Computed values

Crystal	Space group	Theory	Result
Rh2CuAl3	P4/mmm	PBEsol+DMFT	electronic specific heat coefficient 3.564 mJ/(mol K²)
FeSiP3O11	R-3c	r2SCAN+U	heat capacity Cv at 50 K 30 J/(mol K); heat capacity Cv at 100 K 90 J/(mol K); heat capacity Cv at 200 K 182 J/(mol K); heat capacity Cv at 298 K 243 J/(mol K); heat capacity Cv at 600 K 334 J/(mol K); heat capacity Cv at 1000 K 373 J/(mol K)
Ca₂Au₅Al₃	No. 36	DFT-r2SCAN	energy above the hull (EAH) 84 meV/atom; cohesive energy 3.82 eV per atom; Fermi-level density of states 0.35 per eV per atom; band value of the electronic specific heat coefficient 8.3 mJ/(mol K²); ρ 9.72 g cm⁻³; DFT+SOC formation energy -0.632 eV per atom
K2Mg(H2P2O7)2·2H2O	P-1	DFT-r2SCAN	heat capacity Cv at 50 K 90 J/(mol K); heat capacity Cv at 100 K 189 J/(mol K); heat capacity Cv at 200 K 329 J/(mol K); heat capacity Cv at 298 K 422 J/(mol K); heat capacity Cv at 600 K 586 J/(mol K); heat capacity Cv at 1000 K 670 J/(mol K)
CuZn₅	No. 189	DFT-r2SCAN	energy above the hull (EAH) 0.0 meV/atom; cohesive energy 1.94 eV per atom; Fermi-level density of states 0.16 per eV per atom; band value of the electronic specific heat coefficient 2.28 mJ/(mol K²); ρ 8.06 g cm⁻³
Hf₃O₅	No. 4	PET-OMat, harmonic, at constant volume, on a structure that the potential relaxed and DFT didn't	constant-volume heat capacity CV at 298 K (MLIP, harmonic approximation) 156.0 J/(mol K)
IrAl₃	No. 63	DFT-r2SCAN	energy above the hull (EAH) 69 meV/atom; cohesive energy 5.15 eV per atom; Fermi-level density of states 0.19 per eV per atom; band value of the electronic specific heat coefficient 1.84 mJ/(mol K²); ρ 7.60 g cm⁻³; DFT+SOC formation energy -0.660 eV per atom
YPdIn	No. 62	DFT-r2SCAN	energy above the hull (EAH) 29 meV/atom; cohesive energy 4.41 eV per atom; Fermi-level density of states 0.49 per eV per atom; band value of the electronic specific heat coefficient 3.51 mJ/(mol K²); ρ 7.84 g cm⁻³
Zr₃RhN	No. 63	r2SCAN, harmonic, at constant volume	r2SCAN harmonic phonon heat capacity at 298 K 112.0 J/(mol K)
Hf₂Ni₉As	No. 123	DFT-r2SCAN	energy above the hull (EAH) 51 meV/atom; cohesive energy 5.14 eV per atom; Fermi-level density of states 0.32 per eV per atom; band value of the electronic specific heat coefficient 9.0 mJ/(mol K²); ρ 10.96 g cm⁻³; DFT+SOC formation energy -0.357 eV per atom
Cu₂NiSe₃	No. 9	DFT-r2SCAN	energy above the hull (EAH) 55 meV/atom; cohesive energy 3.56 eV per atom; Fermi-level density of states 0.63 per eV per atom; band value of the electronic specific heat coefficient 8.94 mJ/(mol K²); ρ 5.90 g cm⁻³
Mn4VFeGe2N2	I422	PBEsol+DMFT	electronic specific heat coefficient 109.1 mJ/(mol K²)